Computed values

NaV3(SO4)2(OH)6 (R-3m, rhombohedral) by r²SCAN+U → average QTAIM charge of Na 0.93 e, average QTAIM charge of V 2.03 e, average QTAIM charge of H 0.62 e, average QTAIM charge of S 4.10 e, average QTAIM charge of O -1.35 e
CsK2CdCl5 (Immm) by r²SCAN+rVV10 → average QTAIM charge of Cs 0.88 e, average QTAIM charge of K 0.86 e, average QTAIM charge of Cd 1.21 e, average QTAIM charge of Cl -0.76 e
KNa2BaFeTi3Si4O18 (P1, triclinic) by r²SCAN+U → average QTAIM charge of O -1.48 e
C16H15N3O6 (P1, triclinic) by r²SCAN+rVV10 → average QTAIM charge of C 0.35 e, average QTAIM charge of H 0.18 e, average QTAIM charge of O -0.98 e, average QTAIM charge of N -0.78 e